Calculated properties

[r2SCAN+rVV10] SrAu2GeS4 (space group I222): m_e* along a = 0.26 m₀, m_e* along b = 0.32 m₀, m_e*[001] = 0.39 m₀
[r2SCAN+rVV10] Cs2YPuSe4 (space group P2/m): m_e* along b = 3.6 m₀, m_e* at 2° from [101] = 49 m₀
[r²SCAN] Ag2MgInF7 weberite: m_e* along a = 0.51 m₀, m_e* along b = 0.53 m₀, m_e*[001] = 0.55 m₀
[r2SCAN+rVV10] CeS3 (space group P21/m): m_e* along b = 8.6 m₀, m_e* along a = 21 m₀
[r²SCAN] ErPaMoO6 (space group P42nm): in-plane (ab) electron effective mass = 18 m₀, m_e*[001] = 7.6 m₀
[r2SCAN+U] Li8Ti4O11 (space group P1): electron effective mass along a direction 7° from [001] = 3.9 m₀, electron mass in a direction 14° away from the perpendicular to the b–c plane = 4.8 m₀, electron effective mass at 18° from the b axis = 7.5 m₀
[r²SCAN] lithium orthothioborate (Li3BS3) (space group Pnma): m_e* along b = 1.1 m₀, m_e*[001] = 2.3 m₀, m_e* along a = 2.8 m₀
[r2SCAN+rVV10] ZrRuI6 (space group P31m): in-plane (ab) electron effective mass = 2.4 m₀, m_e*[001] = 1.1 m₀
[r2SCAN+rVV10] C6H9KO8 (space group P21): m_e* along b = 1.1 m₀, electron mass in a direction 10° away from the perpendicular to the b–c plane = 1.9 m₀, electron effective mass along a direction 10° from [001] = 8.2 m₀
[r²SCAN] Mg6Sn2Si (space group Immm): m_e* along a = 0.13 m₀, m_e* along b = 0.42 m₀, m_e*[001] = 0.52 m₀
[r2SCAN+U] RbMgUCl6 (space group P-31c): in-plane (ab) electron effective mass = 7.6 m₀
[r2SCAN+rVV10] C8H8NO9Pr (space group P-1): electron effective mass in a direction tilted 3 degrees from the a axis = 1.9 m₀, electron effective mass at 8° from the b axis = 5.6 m₀
[r²SCAN] Ag9AlS6 (space group P1): m_e* at 17° from [1−10] = 0.13 m₀, electron effective mass m* along a direction tilted 26° from the reciprocal axis b* = 0.16 m₀, m_e*[001] = 0.18 m₀
[r2SCAN+U] NaInUCl6 (space group P-31c): in-plane (ab) electron effective mass = 27 m₀, m_e*[001] = 30 m₀
[r²SCAN] Li2SrAsH (space group Cmcm): m_e* along a = 0.62 m₀, m_e*[001] = 0.67 m₀, m_e* along b = 1.6 m₀
[r2SCAN+rVV10] Rb2TlRuCl6 (space group I4/m): in-plane (ab) electron effective mass = 1.4 m₀